PBEsol run on Rb2PbCd2Se4 in C2/m finished: unit cell volume = 547.6 Å³, number of atoms in the cell = 18